Computed values

formula & symmetry & expt. & method & result \\
\hline
La3Ru8P8 & P4/mmm & - & r2SCAN & energy above hull 34 meV/atom; cohesive energy 5.71 eV/atom; states at Fermi level 0.38 per eV per atom; unenhanced Sommerfeld coefficient 17.3 mJ/(mol K²); density 6.99 g/cm³ \\
Be₃Au₄ & I4/mmm & - & r2SCAN & energy above hull 6 meV/atom; cohesive energy 3.70 eV/atom; states at Fermi level 0.21 per eV per atom; unenhanced Sommerfeld coefficient 3.50 mJ/(mol K²); density 14.31 g/cm³; formation energy with spin-orbit coupling -0.141 eV/atom \\
rock-salt CeO & - & density 7.9 g/cm³ & r2SCAN & energy above hull 0.0 meV/atom; cohesive energy 6.49 eV/atom; states at Fermi level 0.67 per eV per atom; unenhanced Sommerfeld coefficient 3.18 mJ/(mol K²); density 8.23 g/cm³ \\
Ga₈AuPd₂ & C2/m & - & r2SCAN & energy above hull 74 meV/atom; cohesive energy 3.36 eV/atom; states at Fermi level 0.18 per eV per atom; unenhanced Sommerfeld coefficient 4.6 mJ/(mol K²); density 8.88 g/cm³; formation energy with spin-orbit coupling -0.241 eV/atom \\